Computed values

monoclinic Fe₂Ni₈Ge in C2/m, monoclinic was studied in DFT-r2SCAN, where its volume of the conventional unit cell (Z = 2) equals 241.8 Å³ and its volume per atom equals 10.99 Å³.
LuZrAs in P4/nmm was studied in DFT-PBE, where its volume of the conventional unit cell (Z = 2) equals 129.1 Å³.